{"compound": "Pm-3m SrTiO3(110) on F-43m InSb(110)", "method": "r2SCAN+rVV10 with HSE06 band edges", "barrier height for holes going from SrTiO3 to InSb [eV]": -2.45, "barrier height for electrons going from InSb to SrTiO3 [eV]": 0.79}
{"compound": "ZnGeAs2(101) [I-42d]/Li2O(111) [Fm-3m] stack", "method": "r2SCAN+rVV10 with HSE06 band edges", "barrier height for holes going from ZnGeAs2 to Li2O [eV]": 1.42, "barrier height for electrons going from Li2O to ZnGeAs2 [eV]": -4.23}
{"compound": "Cmcm Sr3Sn2O7(100) on F-43m GaAs(100)", "method": "r2SCAN+rVV10 with HSE06 band edges", "barrier height for holes going from Sr3Sn2O7 to GaAs [eV]": -3.04, "barrier height for electrons going from GaAs to Sr3Sn2O7 [eV]": -0.22}
{"compound": "LiTa3O8(110) [C2/c]/BaZrO3(110) [Pm-3m] stack", "method": "r2SCAN+rVV10 with HSE06 band edges", "barrier height for holes going from LiTa3O8 to BaZrO3 [eV]": -0.62, "barrier height for electrons going from BaZrO3 to LiTa3O8 [eV]": -0.40}
{"compound": "CrCl3(0001) [R-3]/Ba4Ta2O9(0001) [P6_3/m] stack", "method": "r2SCAN+rVV10 with HSE06 band edges", "barrier height for holes going from CrCl3 to Ba4Ta2O9 [eV]": -2.31, "barrier height for electrons going from Ba4Ta2O9 to CrCl3 [eV]": -4.00}
{"compound": "CuRhO2(10-14) [R-3m]/BaS3(100) [P-42_1m] stack", "method": "r2SCAN+rVV10 with HSE06 band edges", "barrier height for holes going from CuRhO2 to BaS3 [eV]": 0.82, "barrier height for electrons going from BaS3 to CuRhO2 [eV]": 0.66}
{"compound": "CaZn2As2(0001) [P-3m1]/BeSe(110) [F-43m] stack", "method": "r2SCAN+rVV10 with HSE06 band edges", "barrier height for holes going from CaZn2As2 to BeSe [eV]": 1.50, "barrier height for electrons going from BeSe to CaZn2As2 [eV]": -0.62}
{"compound": "CuInSe2(110) [I-42d]/InP(110) [F-43m] stack", "method": "r2SCAN+rVV10", "barrier height for holes going from CuInSe2 to InP [eV]": 0.54}
{"compound": "NaF(100) [Fm-3m]/LuNbO4(010) [C2/c] stack", "method": "r2SCAN+rVV10 with HSE06 band edges", "barrier height for holes going from NaF to LuNbO4 [eV]": -2.22, "barrier height for electrons going from LuNbO4 to NaF [eV]": 1.41}
{"compound": "SrCl2(111) [Fm-3m]/Al2O3(0001) [R-3c] stack", "method": "r2SCAN+rVV10 with HSE06 band edges", "barrier height for holes going from SrCl2 to Al2O3 [eV]": -1.19, "barrier height for electrons going from Al2O3 to SrCl2 [eV]": -2.74}
{"compound": "MgBr2(0001) [P-3m1]/TeO3(0001) [R-3c] stack", "method": "r2SCAN+rVV10 with HSE06 band edges", "barrier height for holes going from MgBr2 to TeO3 [eV]": 2.63, "barrier height for electrons going from TeO3 to MgBr2 [eV]": 4.94}
{"compound": "Fm-3m PbSe(100) on Fm-3m SnF3(100)", "method": "r2SCAN+rVV10 with HSE06 band edges", "barrier height for holes going from PbSe to SnF3 [eV]": 3.49, "barrier height for electrons going from SnF3 to PbSe [eV]": -0.175}